Within DFT (PBEsol), Pt2SSe3 in Cm is found to have a cell volume (12 atoms) of 230.5 Å³ and a volume per atom of 19.21 Å³.